First-principles data

Within r2SCAN with HSE06 band edges, Na vacancy in Na2Cu4S3 (C2/m) (site 4i at 0.31 0 0.16) is found to have a (0/−) charge transition level above the VBM of 0.03 eV and a (0/−) charge transition level below the CBM of 0.74 eV. Ti3TaC2 (R-3m, rhombohedral) was studied in DFT-r2SCAN, where its unscreened free-carrier plasma energy ħω_p equals 3.78 eV, its smallest eigenvalue of the unscreened plasma frequency tensor equals 3.70 eV, its position of the lowest plasmon resonance equals 18.83 eV, its solar absorptance α_s (opaque) equals 47 %, its visible light transmittance of a 10 nm film equals 29 % and its width of the photon-energy range with hyperbolic dispersion equals 0.00 eV. Within r2SCAN+U+rVV10, CsMgCrCl6 (P312) is found to have a Cr–Cl nearest-neighbor distance of 2.36 Å, a Mg–Cl nearest-neighbor distance of 2.49 Å and a Cs–Cl nearest-neighbor distance of 3.41 Å. The Se 3d5/2 core level of Zn4SeS3 (P-43m, cubic) was studied in DFT-HSE06, where its binding energy relative to the valence band maximum equals 52.33 eV. Sc4GeSe2 (Cmcm) was studied in DFT-r2SCAN, where its Sc 3d PDOS at E_F (states/eV/Sc atom) equals 0.98, its Ge 4s PDOS at E_F (states/eV/Ge atom) equals 0.006, its Ge 4p PDOS at E_F (states/eV/Ge atom) equals 0.073 and its Se 4p PDOS at E_F (states/eV/Se atom) equals 0.052. HfTiSnS6 (P3m1) was studied in r2SCAN+D3(BJ)-ATM, where its calculated width of the largest electronic gap close to E_F equals 0.737 eV and its calculated HOMO-LUMO energy gap ΔE_HL equals 0.737 eV. LaYNiCu (Amm2, orthorhombic) was studied in DFT-HSE06, where its electronic DOS in a window of about ±0.2 eV centered on the Fermi energy equals 0.689 states/eV per atom. Na2SnSiS4 (Pmn21, orthorhombic) was studied in r2SCAN+rVV10, where its ⟨V_Bader⟩(Na) equals 9.6 Å^3, its ⟨V_Bader⟩(Sn) equals 28.6 Å^3, its ⟨V_Bader⟩(Si) equals 5.9 Å^3 and its ⟨V_Bader⟩(S) equals 34.5 Å^3. Ca3Ti2O7 (I4/mmm) was studied in DFT-r2SCAN, where its pressure coefficient of the band gap dE_g/dP equals 9.7 meV/GPa, its calculated dE_g/d ln V equals -1.62 eV, its calculated a_V (lowest direct gap) equals -0.90 eV and its bulk modulus equals 167 GPa. Sc3SbIn2F14 (Imm2, orthorhombic) (at 20 GPa) was studied in DFT-r2SCAN, where its length of lattice vector a equals 6.342 Å, its lattice parameter b equals 7.875 Å, its lattice constant c equals 10.17 Å, its mass per unit volume equals 4.919 g/cm3, its average distance from each atom to its closest neighbor equals 2.064 Å and its shortest F–neighbor distance in the first coordination shell equals 1.931 Å. Within DFT-PBEsol, Cu3TaSe3Te (R3m, rhombohedral) is found to have a static dielectric constant of 8.4. CaY2Ge4O12 (Cmme, orthorhombic) was studied in DFT-r2SCAN, where its energy separation between the two highest valence bands equals 0.00 eV. Within r2SCAN+rVV10, RbTlCdS3 (Cc) is found to have an enthalpy of formation of -0.80 eV/atom. Within DFT-PBEsol, Sr2CaSe (P4/nmm) is found to have a maximum local moment m_max of 0.03 Bohr magnetons, a magnetic polarization J of 0.03 T and an abs((N_↑ − N_↓)/(N_↑ + N_↓)) at E_F of 8 %. The La_Ca defect in Ba2CaBi2 (Cmc21, orthorhombic) was studied in r2SCAN+rVV10 with HSE06 band edges, where its (+/0) charge transition level above the VBM equals 1.34 eV and its (+/0) charge transition level below the CBM equals 0.02 eV. Ac3SiSe2 (Immm) was studied in r2SCAN+rVV10, where its unscreened free-carrier plasma energy ħω_p equals 3.47 eV, its smallest eigenvalue of the unscreened plasma frequency tensor equals 3.36 eV, its position of the lowest plasmon resonance equals 12.00 eV, its solar absorptance α_s (opaque) equals 67 %, its visible light transmittance of a 10 nm film equals 60 % and its width of the photon-energy range with hyperbolic dispersion equals 0.00 eV. Ti3S (I-4) was studied in DFT-r2SCAN, where its Ti 3d orbital occupancy per atom equals 3.1, its centre of gravity of the occupied Ti 3d states with respect to the Fermi energy equals -1.51 eV, its S 3p orbital occupancy per atom equals 4.5 and its centre of gravity of the occupied S 3p states with respect to the Fermi energy equals -6.32 eV. Eu3Sb5O12 (I-43m, cubic) was studied in DFT-r2SCAN, where its opposite-spin valence band edge below the VBM equals 0.13 eV and its conduction band edge splitting ΔE_c between spin channels equals 3.31 eV. Within r2SCAN+rVV10, ZrBr (R-3m) is found to have an enthalpy of formation of -1.18 eV/atom. Within DFT-HSE06, the Al_Zn defect in CaZnSi2O6 clinopyroxene is found to have a (+/−) charge transition level above the VBM of 5.61 eV and a (+/−) charge transition level below the CBM of 0.56 eV. V2Cr8Fe (C2/m, monoclinic) was studied in DFT-r2SCAN, where its (ρλ)_max (worst transport axis) equals 40.9 ×10⁻¹⁶ Ω m². The (001) surface of Li2TeO3 (C2/c) (ending in Te over O, from the bulk band edges) was studied in r2SCAN+rVV10, where its VBM depth below vacuum equals 5.68 eV. Within DFT-r2SCAN, HfTiMnCo (F-43m, cubic) is found to have a Hf 5d PDOS at E_F (states/eV/Hf atom) of 0.21, a Ti 3d PDOS at E_F (states/eV/Ti atom) of 0.29, a Mn 3d PDOS at E_F (states/eV/Mn atom) of 0.34 and a Co 3d PDOS at E_F (states/eV/Co atom) of 0.19. Within GW (G0W0@HSE06), Mg2GeSiP4 (I-4, tetragonal) is found to have a calculated min. direct gap of 2.408 eV.